r²SCAN+rVV10 gives HgAsS2Br (P21/m) an abs(C_Q) for Br of 298 MHz and a highest ν_NQR(Br) of 149 MHz. r2SCAN gives trigonal Zr₂PdZn₆ (P-3m1, trigonal) an abs(C_Q) for Pd of 37.6 MHz, a highest ν_NQR(Pd) of 11.3 MHz, a principal component of the electric field gradient at the zinc site of -1.68 ×10²¹ V/m², a Zn quadrupolar asymmetry parameter η_Q of 0.58, an abs(C_Q) for Zn of 4.95 MHz and a highest ν_NQR(Zn) of 1.40 MHz. r2SCAN predicts that tetragonal Y₃Cu₄P₄O₂ (I4/mmm, tetragonal) has an abs(C_Q) for O of 0.754 MHz and a highest ν_NQR(O) of 0.226 MHz. r2SCAN predicts that orthorhombic MgScCrS₄ (Imma, orthorhombic) has an abs(C_Q) for Sc of 6.04 MHz, a highest ν_NQR(Sc) of 1.29 MHz, a principal component of the electric field gradient at the chromium site of -1.01 ×10²¹ V/m², a Cr quadrupolar asymmetry parameter η_Q of 0.51, an abs(C_Q) for Cr of 3.67 MHz and a highest ν_NQR(Cr) of 1.91 MHz. r2SCAN gives rhombohedral Tl₂Zr₃OF₁₂ (R-3m, rhombohedral) an abs(C_Q) for O of 0.034 MHz and a highest ν_NQR(O) of 0.010 MHz. r²SCAN+rVV10 predicts that monoclinic RbAuZrS₃ (P2₁/m, monoclinic) has an abs(C_Q) for Zr of 19.4 MHz and a highest ν_NQR(Zr) of 5.23 MHz. r²SCAN+rVV10 gives orthorhombic BaPdScSe₃ (Pnma, orthorhombic) an abs(C_Q) for Sc of 7.16 MHz and a highest ν_NQR(Sc) of 1.45 MHz. r2SCAN predicts that tetragonal Nb₂B (I4/mcm, tetragonal) has an abs(C_Q) for B of 1.36 MHz and a highest ν_NQR(B) of 0.678 MHz. r2SCAN gives tetragonal Hf₅TiIn₂ (I4/mmm, tetragonal) an abs(C_Q) for In of 264 MHz and a highest ν_NQR(In) of 43.9 MHz. r2SCAN gives marcasite-type chromium diantimonide an abs(C_Q) for Sb of 377 MHz and a highest ν_NQR(Sb) of 113 MHz. r2SCAN predicts that tetragonal NbVRh₂ (P4/mmm, tetragonal) has an abs(C_Q) for V of 0.908 MHz, a highest ν_NQR(V) of 0.193 MHz, a principal component of the electric field gradient at the rhodium site of 3.74 ×10²¹ V/m² and a Rh quadrupolar asymmetry parameter η_Q of 0.36. r²SCAN+rVV10 gives orthorhombic MgCl₂·H₂O (Pnma, orthorhombic) an abs(C_Q) for O of 9.74 MHz and a highest ν_NQR(O) of 2.73 MHz. r2SCAN gives orthorhombic HfZr₂Ni₄Si₄ (Immm, orthorhombic) an abs(C_Q) for Zr of 17.4 MHz, a highest ν_NQR(Zr) of 4.69 MHz, a principal component of the electric field gradient at the nickel site of -1.70 ×10²¹ V/m², a Ni quadrupolar asymmetry parameter η_Q of 0.88, an abs(C_Q) for Ni of 6.65 MHz and a highest ν_NQR(Ni) of 3.73 MHz. r²SCAN+U+rVV10 predicts that K3Mn2Br5Cl2 (I4/mmm) has an abs(C_Q) for Cl of 12.1 MHz and a highest ν_NQR(Cl) of 6.04 MHz. r²SCAN+U gives LaMnFeO5 (Pbam) an abs(C_Q) for Mn of 25.6 MHz, a highest ν_NQR(Mn) of 7.05 MHz, a principal component of the electric field gradient at the iron site of 5.92 ×10²¹ V/m² and a Fe quadrupolar asymmetry parameter η_Q of 0.43. r2SCAN predicts that orthorhombic K₂IrCl₅·H₂O (Pnma, orthorhombic) has an abs(C_Q) for O of 8.91 MHz, a highest ν_NQR(O) of 2.59 MHz, a principal component of the electric field gradient at the hydrogen site of 3.39 ×10²¹ V/m², a H quadrupolar asymmetry parameter η_Q of 0.14, an abs(C_Q) for H of 0.234 MHz and a highest ν_NQR(H) of 0.183 MHz. r²SCAN+U gives CaCuO2 (C2/m) an abs(C_Q) for Cu of 48.3 MHz, a highest ν_NQR(Cu) of 24.5 MHz, a principal component of the electric field gradient at the oxygen site of -4.24 ×10²¹ V/m², an O quadrupolar asymmetry parameter η_Q of 0.68, an abs(C_Q) for O of 2.62 MHz and a highest ν_NQR(O) of 0.732 MHz. r²SCAN+rVV10 gives K2LaBiS4 (P2/m) an abs(C_Q) for Bi of 32.5 MHz and a highest ν_NQR(Bi) of 5.23 MHz. r²SCAN+rVV10 gives monoclinic RbK₃In₂I₆ (C2/m, monoclinic) an abs(C_Q) for In of 4.09 MHz and a highest ν_NQR(In) of 0.671 MHz. r2SCAN gives orthorhombic Cs₂PdClF₃ (Amm2, orthorhombic) an abs(C_Q) for Cl of 37.3 MHz and a highest ν_NQR(Cl) of 18.7 MHz. r2SCAN gives NaVCl2F4 (C2/m) an abs(C_Q) for V of 7.23 MHz, a highest ν_NQR(V) of 1.55 MHz, a principal component of the electric field gradient at the chlorine site of 12.0 ×10²¹ V/m², a Cl quadrupolar asymmetry parameter η_Q of 0.00, an abs(C_Q) for Cl of 23.6 MHz and a highest ν_NQR(Cl) of 11.8 MHz. r2SCAN gives Sc6ZrIn (P4/mmm) an abs(C_Q) for In of 143 MHz and a highest ν_NQR(In) of 23.9 MHz. r2SCAN predicts that hexagonal ScZnGe (P6₃/mmc, hexagonal) has an abs(C_Q) for Ge of 2.97 MHz and a highest ν_NQR(Ge) of 0.495 MHz. r2SCAN predicts that tetragonal MgMoRh₆ (P4/mmm, tetragonal) has an abs(C_Q) for Mo of 1.56 MHz and a highest ν_NQR(Mo) of 0.468 MHz. r2SCAN gives La2MgPd4Al3 (P-4m2) an abs(C_Q) for Mg of 4.96 MHz and a highest ν_NQR(Mg) of 1.49 MHz. r2SCAN predicts that monoclinic Pt₃ZnB (C2/m, monoclinic) has an abs(C_Q) for B of 0.255 MHz and a highest ν_NQR(B) of 0.130 MHz. r²SCAN+rVV10 predicts that monoclinic RuBrCl₆ (C2/c, monoclinic) has an abs(C_Q) for Br of 945 MHz and a highest ν_NQR(Br) of 473 MHz. r2SCAN predicts that tetragonal SrAl₂Sn₂ (I4/mmm, tetragonal) has an abs(C_Q) for Al of 7.87 MHz, a highest ν_NQR(Al) of 2.36 MHz, a principal component of the electric field gradient at the tin site of -14.7 ×10²¹ V/m² and a Sn quadrupolar asymmetry parameter η_Q of 0.00. r2SCAN gives K2Sb(SO4)F3 (P212121) an abs(C_Q) for S of 3.68 MHz and a highest ν_NQR(S) of 2.11 MHz. r²SCAN+rVV10 predicts that triclinic C₂₈H₃₈Br₂Cu₂N₂P₂PtS₂ (P-1, triclinic) has an abs(C_Q) for S of 38.4 MHz, a highest ν_NQR(S) of 21.0 MHz, a principal component of the electric field gradient at the bromine site of -14.6 ×10²¹ V/m², a Br quadrupolar asymmetry parameter η_Q of 0.09, an abs(C_Q) for Br of 109 MHz and a highest ν_NQR(Br) of 54.4 MHz. r2SCAN predicts that tetragonal Hf₂RuGa₂ (P4/mbm, tetragonal) has an abs(C_Q) for Ru of 124 MHz, a highest ν_NQR(Ru) of 37.3 MHz, a principal component of the electric field gradient at the gallium site of 1.77 ×10²¹ V/m², a Ga quadrupolar asymmetry parameter η_Q of 0.70, an abs(C_Q) for Ga of 7.31 MHz and a highest ν_NQR(Ga) of 3.94 MHz. r²SCAN+rVV10 gives triclinic NiBr₂F₈ (P-1, triclinic) an abs(C_Q) for Br of 1183 MHz and a highest ν_NQR(Br) of 592 MHz.